Simulation summary

Formula & Symmetry & Method & Remark & Alloy formation enthalpy from the Fm-3m parent compounds CsF and KF [meV atom⁻¹] \\
\hline
CsK3F4 & Pm-3m, cubic & DFT (r2SCAN) & doubtful: it includes the strain energy of another functional's geometry & 58.98 \\